Calculated properties

GdFeO3-type O3VY; harmonic phonons in HSE06 (with PBEsol+U's Born charges); root-mean-square displacement of V along one axis at 298 K by HSE06: 0.056 Å; mean frequency of V's vibrations by HSE06: 314 cm⁻¹